Zn4Cu4Ir (I4/mmm, No. 139); DFT (r2SCAN); volume 13 Å³ per atom
ordered ZnSn0.5Ge0.5N2 (I-4, No. 82), hole transport; r2SCAN + SOC (remark: The undoped crystal's own electrons and holes change the coefficient by 10 μV/K or more up to 10¹⁸ per cm³ at 900 K, and the second set's often at heavier doping and lower temperature too. Those values hang on the gap, and on giving electrons and holes the same relaxation time. r2SCAN usually makes a gap too narrow. HSE06 gives these bands a gap of 2.03 eV); Seebeck coefficient at 900 K (doping 1e+18 per cm³) 772 μV/K; Seebeck coefficient at 900 K (doping 1e+19 per cm³) 602 μV/K; Seebeck coefficient at 900 K (doping 1e+20 per cm³) 404 μV/K; Seebeck coefficient at 900 K (doping 1e+21 per cm³) 212 μV/K